Calculated properties

DFT-r2SCAN run on diamond (carbon), defect pair of a tin substitutional and a phosphorus substitutional (Sn_C–P_C) finished: lowest obtained energy ΔE_min at 2.52 Å defect spacing and charge +1, measured from the closest-pair configuration = -2.84 eV, lowest obtained energy ΔE_min at 2.95 Å defect spacing and charge +1, measured from the closest-pair configuration = -2.78 eV, lowest obtained energy ΔE_min at 3.56 Å defect spacing and charge +1, measured from the closest-pair configuration = -2.60 eV